Calculated properties

| formula | symmetry | system | theory | result |
|---|---|---|---|---|
| orthorhombic ordered Ba₀.₅Sr₀.₅Al | Amm2 | - | r²SCAN | volume per atom 36.4 Å3/atom |
| trigonal RbKCd₂P₂ | P-3m1 | at 300 K | r2SCAN+rVV10 | phonon frequency at which cumulative κ_lat reaches 50% of the total 58 1/cm; phonon frequency at which cumulative κ_lat reaches 90% of the total 131 1/cm |